First-principles data

According to PBEsol, MgLaAgGe2 [F222] has a cell volume V (20 atoms) of 417.7 Å³.